DFT results

At the r²SCAN level, Zn7Ga3 [C2/m] (remark: metallic, and in good metals electrons carry most of the heat) shows a bulk-to-shear modulus ratio of 2.93, a longitudinal speed of sound of 3.84 km/s, a vt of 1.86 km/s, an average sound velocity of 2.09 km/s, a Debye temperature of 249 K and a minimal lattice thermal conductivity (k_min) of 0.67 W/m·K.
At the r²SCAN level, Ag3PdSc3O8 [C2/m] shows a bulk-to-shear modulus ratio of 3.43, a longitudinal speed of sound of 5.18 km/s, a vt of 2.38 km/s, an average sound velocity of 2.68 km/s, a Debye temperature of 329 K and a minimal lattice thermal conductivity (k_min) of 0.94 W/m·K.
According to r²SCAN, YPdCuZn [R3m] (remark: metallic, and in good metals electrons carry most of the heat) has a bulk-to-shear modulus ratio of 2.65, a longitudinal speed of sound of 4.22 km/s, a vt of 2.12 km/s, an average sound velocity of 2.37 km/s, a Debye temperature of 269 K and a minimal lattice thermal conductivity (k_min) of 0.68 W/m·K.
At the r²SCAN level, Ag7Sn [Fm-3m] (remark: metallic, and in good metals electrons carry most of the heat) shows a bulk-to-shear modulus ratio of 3.50, a longitudinal speed of sound of 3.63 km/s, a vt of 1.65 km/s, an average sound velocity of 1.86 km/s, a Debye temperature of 212 K and a minimal lattice thermal conductivity (k_min) of 0.56 W/m·K.
According to r²SCAN, TiNiRhGa [I-4m2] (remark: metallic, and in good metals electrons carry most of the heat) has a bulk-to-shear modulus ratio of 2.77, a longitudinal speed of sound of 5.81 km/s, a vt of 2.87 km/s, an average sound velocity of 3.22 km/s, a Debye temperature of 405 K and a minimal lattice thermal conductivity (k_min) of 1.1 W/m·K.
At the r²SCAN level, Sr2HgO2Br2 [C2/m] shows a bulk-to-shear modulus ratio of 2.87, a longitudinal speed of sound of 3.36 km/s, a vt of 1.64 km/s, an average sound velocity of 1.84 km/s, a Debye temperature of 191 K and a minimal lattice thermal conductivity (k_min) of 0.45 W/m·K.
At the r2SCAN+rVV10 level, BiSb2Te3 [P-3m1] (remark: metallic, and in good metals electrons carry most of the heat) shows a bulk-to-shear modulus ratio of 1.56, a longitudinal speed of sound of 2.95 km/s, a vt of 1.73 km/s, an average sound velocity of 1.92 km/s, a Debye temperature of 178 K and a minimal lattice thermal conductivity (k_min) of 0.35 W/m·K.
At the r²SCAN level, La6In2CN [Fm-3m] (remark: metallic, and in good metals electrons carry most of the heat) shows a bulk-to-shear modulus ratio of 1.47, a longitudinal speed of sound of 4.37 km/s, a vt of 2.61 km/s, an average sound velocity of 2.89 km/s, a Debye temperature of 282 K and a minimal lattice thermal conductivity (k_min) of 0.58 W/m·K.
According to r2SCAN+rVV10, NbP2Se8 [P-4n2] has a bulk-to-shear modulus ratio of 3.07, a longitudinal speed of sound of 2.35 km/s, a vt of 1.12 km/s, an average sound velocity of 1.26 km/s, a Debye temperature of 124 K and a minimal lattice thermal conductivity (k_min) of 0.28 W/m·K.
At the r²SCAN level, SrPtSeO6 [P312] shows a bulk-to-shear modulus ratio of 2.25, a longitudinal speed of sound of 5.42 km/s, a vt of 2.87 km/s, an average sound velocity of 3.20 km/s, a Debye temperature of 403 K and a minimal lattice thermal conductivity (k_min) of 1.1 W/m·K.
According to r²SCAN, Ta2Ni3S8 [Pbam] has a bulk-to-shear modulus ratio of 1.20, a longitudinal speed of sound of 3.83 km/s, a vt of 2.41 km/s, an average sound velocity of 2.65 km/s, a Debye temperature of 296 K and a minimal lattice thermal conductivity (k_min) of 0.68 W/m·K.
According to r2SCAN+rVV10, Tm2Te5O13 [P-1] has a bulk-to-shear modulus ratio of 1.46, a longitudinal speed of sound of 3.84 km/s, a vt of 2.30 km/s, an average sound velocity of 2.54 km/s, a Debye temperature of 309 K and a minimal lattice thermal conductivity (k_min) of 0.78 W/m·K.
At the r²SCAN level, Mg3PdPt12 [P4/mmm] (remark: metallic, and in good metals electrons carry most of the heat) shows a bulk-to-shear modulus ratio of 2.56, a longitudinal speed of sound of 4.37 km/s, a vt of 2.22 km/s, an average sound velocity of 2.49 km/s, a Debye temperature of 299 K and a minimal lattice thermal conductivity (k_min) of 0.80 W/m·K.
According to r2SCAN+U, MgMnP2O7 [P-1] has a bulk-to-shear modulus ratio of 1.48, a longitudinal speed of sound of 5.20 km/s, a vt of 3.10 km/s, an average sound velocity of 3.43 km/s, a Debye temperature of 453 K and a minimal lattice thermal conductivity (k_min) of 1.2 W/m·K.
At the r²SCAN level, TiNi5As [P4/mmm] (remark: metallic, and in good metals electrons carry most of the heat) shows a bulk-to-shear modulus ratio of 2.80, a longitudinal speed of sound of 5.84 km/s, a vt of 2.88 km/s, an average sound velocity of 3.23 km/s, a Debye temperature of 417 K and a minimal lattice thermal conductivity (k_min) of 1.2 W/m·K.
At the r²SCAN level, Hf2Rh3Ir3 [Pmmm] (remark: metallic, and in good metals electrons carry most of the heat) shows a bulk-to-shear modulus ratio of 1.83, a longitudinal speed of sound of 5.23 km/s, a vt of 2.94 km/s, an average sound velocity of 3.27 km/s, a Debye temperature of 394 K and a minimal lattice thermal conductivity (k_min) of 1.0 W/m·K.